Computed values

Calculations on Sr3Ga2O6 [I4/mmm] with r2SCAN yield a calculated gap's slope with the logarithm of the volume of -4.76 eV, a gap's slope with pressure of 37.8 meV per GPa and a calculated least direct gap's slope with the logarithm of the volume of -5.02 eV.